At the LDA level, Mg3Al (space group Pm-3m) shows a volume of the conventional unit cell (4 atoms) of 79.96 Å³.

At the MACE-MPA-0 (machine-learned potential) level, tetragonal intermetallic Co₇Ga (space group I4/mmm) shows a unit cell volume of 180.2 Å³, a number of formula units Z of 2 and a volume per atom of 11.26 Å³.

According to r2SCAN+rVV10, monoclinic Cl₃NaO₂Sb₂ (space group C2/m) has a unit-cell volume (Z = 2) of 361.8 Å³.

At the SCAN level, tetragonal magnesium rhodium palladium boride MgRh₂PdB (space group P4/mmm) shows a conventional cell volume (Z = 1) of 68.12 Å³.

According to rVV10, rhombohedral yttrium telluride Y₄Te₃ (space group R3̄m) has a volume of the conventional unit cell (hexagonal axes, 21 atoms) of 654.6 Å³ and a volume per atom of 31.17 Å³.

According to r2SCAN+rVV10, TiTaN2 (space group P4/mmm) has a unit cell volume (4 atoms) of 40.16 Å³.

At the MACE-MPA-0 (machine-learned potential) level, CaCr2B6 (space group Immm) shows a volume of the conventional unit cell (18 atoms) of 164.9 Å³.

At the mBEEF level, cubic intermetallic NbMo₂ (space group Fd3̄m) shows a volume of the unit cell of 402.7 Å³ and a number of formula units Z of 8.

According to GGA-PBEsol, hexagonal AsC₂GaMn₄ (space group P6̄m2) has a unit cell volume (Z = 1) of 85.74 Å³ and a volume per atom of 10.72 Å³.

At the r²SCAN level, trigonal C₅Si₄Zr (space group P3m1) shows a conventional cell volume of 114.6 Å³ and a number of atoms in the cell of 10.

At the r²SCAN level, La27Ir17Ga (space group P1) shows a unit cell volume of 1210 Å³ and a number of formula units Z of 1.

At the r2SCAN+rVV10 level, orthorhombic Mg₄STe₃ (space group Pmm2) shows a volume of the unit cell of 242.2 Å³, a number of atoms in the cell of 8 and a volume per atom of 30.27 Å³.

According to r2SCAN+rVV10, monoclinic C₇H₄O₂SZn (space group C2/c) has a unit cell volume (Z = 8) of 1399 Å³.

At the r²SCAN level, tetragonal CeOSbTa (space group P4/nmm) (remark: doubtful: the cell isn't fully relaxed) shows a cell volume V (Z = 2) of 162.9 Å³.

At the HSEsol level, monoclinic cesium mercury selenide CsHgSe (space group Cm) shows a unit-cell volume (Z = 4) of 500.2 Å³.

At the r²SCAN level, tetragonal barium magnesium bismuth hydride BaMgBiH (space group P4/nmm) shows a cell volume (8 atoms) of 212.9 Å³.

According to r²SCAN, cubic Ca₂Nb₂O₇ (calcium pyroniobate) (space group Fd3̄m) has a volume of the conventional unit cell (Z = 8) of 1136 Å³ and a volume per atom of 12.91 Å³.

At the PET-OMat-S (machine-learned potential) level, tetragonal intermetallic PdNi₆Al (space group P4/mmm) shows a volume of the conventional unit cell (8 atoms) of 92.88 Å³.

At the GGA-PBEsol level, trigonal C₄Si₃Ta (space group P3m1) shows a volume of the unit cell (Z = 1) of 90.30 Å³.

According to HSE, orthorhombic zirconium vanadium carbide ZrV₂C₂ (space group Immm) has a volume of the conventional unit cell (Z = 2) of 120.8 Å³.

According to r2SCAN+rVV10, orthorhombic Al₃GaSb₈Te₁₀Zn₁₂ (space group P2₁2₁2) has a cell volume of 1981 Å³ and a number of atoms in the cell of 68.

At the r²SCAN level, monoclinic strontium osmium oxide Sr₁₁Os₄O₂₄ (space group C2/c) shows a unit cell volume of 2192 Å³ and a number of formula units Z of 4.

At the r²SCAN level, hexagonal calcium copper germanide Ca₂Cu₃Ge (space group P6₃/mmc) shows a cell volume V of 208.9 Å³, a number of atoms in the cell of 12 and a volume per atom of 17.41 Å³.

According to PET-MAD-S 1.6 (machine-learned potential), monoclinic Pb₄S₂SeSn₄Te₅ (space group P2/m) has a conventional cell volume of 497.1 Å³ and a number of atoms in the cell of 16.

According to r²SCAN, A15 SnV₃ has a conventional cell volume of 120.2 Å³ and a number of formula units Z of 2.

At the GGA-PBEsol level, Ti2Au (space group I4/mmm) shows a volume of the unit cell of 99.20 Å³, a number of atoms in the cell of 6 and a volume per atom of 16.53 Å³.

At the r2SCAN+rVV10 level, triclinic B₂Co₂O₃Se₃ (space group P1) shows a conventional cell volume (Z = 8) of 1142 Å³.

At the EAM (force field) level, cubic intermetallic Ni₃Ag (space group Pm3̄m) shows a volume of the unit cell of 51.38 Å³ and a number of atoms in the cell of 4.

According to r2SCAN+U, trigonal lead copper nickel fluoride PbCuNiF₆ (space group P3̄1c) has a cell volume (Z = 2) of 256.3 Å³ and a volume per atom of 14.24 Å³.

According to GGA-PBEsol, rhombohedral intermetallic Ca₂RhAl (space group R3m) has a volume of the conventional unit cell (hexagonal axes) of 335.2 Å³ and a number of formula units Z of 3.

At the WC level, AuAgIn4 (space group P4/mmm) shows a unit cell volume of 143.3 Å³, a number of formula units Z of 1 and a volume per atom of 23.88 Å³.

At the r2SCAN+rVV10 level, VIr8 (space group I4/mmm) shows a cell volume V of 250.9 Å³ and a number of formula units Z of 2.